DFT results

r2SCAN+rVV10 gives C12H20CuN10O6 (P-1) an effective valence band density of states (300 K) of 6.7e+20 per cm³, a VB1–VB2 splitting in the spin channel of the VBM of 0.27 eV and an absolute VBM↑–VBM↓ separation of 0.28 eV. r²SCAN gives RhLa$_2$SrO$_6$ (P2$_1$/c) an effective valence band density of states (300 K) of 4.9e+19 per cm³, a VB1–VB2 splitting in the spin channel of the VBM of 0.03 eV and an absolute VBM↑–VBM↓ separation of 0.24 eV.